1. KS$_{2}$Tb [#166], temperature: 300 K: r2SCAN+rVV10 κ$_{lat}$ 5.1 W/(m·K), isotope-pure lattice thermal conductivity (LTC) 5.2 W/(m·K), phonon thermal conductivity κ$_{ph}$ in grains of size 100 nm 3.6 W/(m·K), phonon thermal diffusivity D$_{ph}$ 3.4 mm²/s, volumetric heat capacity at constant volume 1.51 MJ/(m³ K), C$_{v}$-weighted anharmonic phonon linewidth as % of frequency 1.4
2. AlCu$_{2}$GaS$_{4}$ [#82], temperature: 300 K: r²SCAN κ$_{lat}$ 8.2 W/(m·K), isotope-pure lattice thermal conductivity (LTC) 8.2 W/(m·K), phonon thermal conductivity κ$_{ph}$ in grains of size 100 nm 2.7 W/(m·K), phonon thermal diffusivity D$_{ph}$ 4.1 mm²/s, volumetric heat capacity at constant volume 1.98 MJ/(m³ K), C$_{v}$-weighted anharmonic phonon linewidth as % of frequency 2.7